Simulation summary

r²SCAN gives MoAlB4 in Immm a volume of the unit cell (12 atoms) of 102.6 Å³.
r2SCAN+rVV10 gives Ag2InSiTe4 in Fmm2 a volume of the unit cell (32 atoms) of 1008 Å³ and a volume per atom of 31.50 Å³.